Cd2Zn4S2TeSe3 (Cm), +1% uniaxial strain along [001] | DFT (PBEsol) | electron effective mass 0.09 electron masses
C6N6O3 (P21) | r2SCAN+D3(BJ) | electron effective mass 2.61 electron masses
Zr2S3Se (Pmn21) | r2SCAN+D3(BJ) | electron effective mass 0.73 electron masses
C12H18MoN6O3 (No. 148) | r2SCAN+rVV10 | electron effective mass 14.00 electron masses
In2SeBrCl3 (No. 42) | DFT (PBEsol) | electron effective mass 0.75 electron masses
Mg5SrN2Sb2 (No. 139) | SCAN | electron effective mass 0.11 electron masses
MgZnSi2P4 (I-4) | DFT (r2SCAN) | electron effective mass 0.33 electron masses
tellurium(VI) oxide (TeO3) (No. 12) | r2SCAN+rVV10 | electron effective mass 0.46 electron masses
Na3In(PO4)2 (C2/m) | DFT (r2SCAN) | electron effective mass 0.54 electron masses
sodium copper iron oxide (Na4Cu3FeO8) (No. 166) | r2SCAN+U | electron effective mass 1.50 electron masses
zinc indium tin nitride (ZnIn2SnN4) (No. 82) | hybrid DFT (HSE06) | electron effective mass 0.08 electron masses
C14H4S12 (No. 2), (010) in-plane biaxial strain of -1.2% | DFT (LDA) | electron effective mass 2.16 electron masses